Compound  Symmetry  Case  Functional  Result
monoclinic C10H16MgO14  P2/m, monoclinic  -  r2SCAN+rVV10  energy above hull (E_hull) 81 meV atom⁻¹; atomisation energy per atom 4.78 eV atom⁻¹; theoretical density 1.78 g/cm^3
orthorhombic RbPSeS2  Immm, orthorhombic  at T = 300 K  r2SCAN+rVV10  κ_lat 0.71 W/(m K); κL (isotopically pure) 0.71 W/(m K); lattice thermal conductivity including grain-boundary scattering (100 nm grains) 0.61 W/(m K); lattice thermal diffusivity (D_lat) 0.53 mm²/s; isochoric heat capacity per unit volume 1.33 MJ/(m³ K); anharmonic linewidth/frequency (heat-capacity-weighted, %) 7.0